Calculated properties

Within r²SCAN+rVV10, molybdenum ditelluride (MoTe2) (space group P-6m2) (evaluated at temperature T = 600 K) is found to have a median group speed of heat-carrying modes in the direction of poorest heat conduction of 1.2 km/s and a median lifetime of heat-carrying phonons along the direction of lowest thermal conductivity of 54 ps.

Within r²SCAN+U+rVV10, Mn2PdO6 (space group C2/m) (at 300 K) is found to have a median group speed of heat-carrying modes in the direction of best heat conduction of 3.8 km/s and a median lifetime of the phonons responsible for heat conduction along the easiest heat-flow direction of 21 ps.

Within r²SCAN+U+rVV10, NiCo3O8 (space group R-3m) (evaluated at temperature T = 600 K) is found to have a median group speed of heat-carrying modes in the direction of best heat conduction of 4.3 km/s and a median lifetime of the phonons responsible for heat conduction along the easiest heat-flow direction of 9.0 ps.

Within r²SCAN+rVV10, SnB2O3F2 (space group P31m) (evaluated at temperature T = 300 K) is found to have a median group speed of heat-carrying modes in the direction of best heat conduction of 2.5 km/s and a median lifetime of the phonons responsible for heat conduction along the easiest heat-flow direction of 10 ps.

Within r²SCAN+rVV10, Ba2Cu2ZrSe5 (space group C2/m) (evaluated at temperature T = 300 K) is found to have a median group speed of heat-carrying modes in the direction of poorest heat conduction of 1.4 km/s and a median lifetime of heat-carrying phonons along the direction of lowest thermal conductivity of 15 ps.

Within r²SCAN+U+rVV10, InCrCl6 (space group C2) (evaluated at temperature T = 600 K) is found to have a median group speed of heat-carrying modes in the direction of poorest heat conduction of 1.3 km/s and a median lifetime of heat-carrying phonons along the direction of lowest thermal conductivity of 9.1 ps.

alpha-samarium metaborate (evaluated at temperature T = 600 K) was studied in r²SCAN, where its median group speed of heat-carrying modes in the direction of best heat conduction equals 3.1 km/s and its median lifetime of the phonons responsible for heat conduction along the easiest heat-flow direction equals 0.52 ps.

RbNdTe4 (space group P4/nbm) (evaluated at temperature T = 300 K) was studied in r²SCAN+rVV10, where its median group speed of heat-carrying modes in the direction of poorest heat conduction equals 0.91 km/s and its median lifetime of heat-carrying phonons along the direction of lowest thermal conductivity equals 14 ps.